Simulation summary

VRu₃Si₂ (No. 123) | DFT (r2SCAN) | density of states at the Fermi energy: 0.36 per eV per atom
Nb₅Se₂S₂ (No. 12) | DFT (r2SCAN) | density of states at the Fermi energy: 0.52 per eV per atom
TaPd9In2 (P4/mmm) | DFT (r2SCAN) | density of states at the Fermi energy: 0.25 per eV per atom
AuMo6Se6 (C2/m) | r²SCAN+rVV10 | density of states at the Fermi energy: 0.38 per eV per atom